Calculated properties

Within r2SCAN, a neutral As-site vacancy (V_As) (4-fold site) in Al₃B₃P₄As₂ (P3m1, No. 156) (48-atom cell, from the pure elements) is found to have an E_f of 1.83 eV.
Neutral Sr on the Zn site (Sr_Zn) in ZnPtSr (P4/nmm, No. 129) (24-atom cell, from the pure elements) was studied in HSE06 (remark: doubtful: it includes the strain energy of another functional's geometry), where its E_f equals 1.26 eV.